First-principles data

Formula, Space group, System, Method, Surface energy γ [J m-2]
GeNBr, Pca21, (010) surface, r²SCAN, 0.0
TmTl, Pm-3m, "(110) surface, ending in TmTl over TmTl", r²SCAN, 0.8
ZnRhMg, I4/mmm, "(001) facet, 6.8 Å thick layer", r²SCAN, 0.8
ordered W0.5Mo0.5S4, P1, (001) facet, r2SCAN+rVV10, 0.1